{"compound": "Au2SnS3", "space_group": "Cmc2_1", "method": "r2SCAN and r2SCAN+rVV10", "remark": "signs depend on the cell's orientation", "EO coefficient r23 [pm/V]": 1.96, "EO coefficient r13 [pm/V]": 1.87, "EO coefficient r51 [pm/V]": 1.78, "EO coefficient r42 [pm/V]": 1.52, "EO coefficient r33 [pm/V]": -0.18}
{"compound": "BiGaO3", "space_group": "R3c", "method": "r2SCAN meta-GGA", "remark": "signs depend on the cell's orientation", "EO coefficient r51 [pm/V]": 9.62, "EO coefficient r33 [pm/V]": 9.23, "EO coefficient r13 [pm/V]": 9.05, "EO coefficient r22 [pm/V]": 3.39}
{"compound": "MgTe", "space_group": "F-43m", "method": "r2SCAN and r2SCAN+rVV10", "remark": "signs depend on the cell's orientation", "EO coefficient r41 [pm/V]": -1.30}
{"compound": "BaAg2SnSe3S", "space_group": "P1", "method": "r2SCAN and r2SCAN+rVV10", "remark": "signs depend on the cell's orientation", "EO coefficient r51 [pm/V]": 0.72, "EO coefficient r63 [pm/V]": 0.53, "EO coefficient r42 [pm/V]": -0.53, "EO coefficient r41 [pm/V]": 0.41, "EO coefficient r61 [pm/V]": 0.35, "EO coefficient r52 [pm/V]": 0.01}
{"compound": "cristobalite-like GeSe2", "space_group": "I-42d", "method": "r2SCAN and r2SCAN+rVV10", "remark": "signs depend on the cell's orientation", "EO coefficient r41 [pm/V]": -7.10, "EO coefficient r63 [pm/V]": -5.63}
{"compound": "W2MoTe6", "space_group": "P-6m2", "method": "r2SCAN and r2SCAN+rVV10", "remark": "signs depend on the cell's orientation", "EO coefficient r22 [pm/V]": 0.31}
{"compound": "4H-ZnSe", "method": "r2SCAN meta-GGA", "remark": "signs depend on the cell's orientation", "EO coefficient r33 [pm/V]": -2.76, "EO coefficient r13 [pm/V]": 1.32, "EO coefficient r51 [pm/V]": 1.30}
{"compound": "In2S3", "space_group": "Cm", "method": "r2SCAN and r2SCAN+rVV10", "remark": "signs depend on the cell's orientation", "EO coefficient r62 [pm/V]": 19.2, "EO coefficient r11 [pm/V]": 6.44, "EO coefficient r21 [pm/V]": 5.42, "EO coefficient r31 [pm/V]": 3.34, "EO coefficient r53 [pm/V]": 1.52, "EO coefficient r23 [pm/V]": -1.23}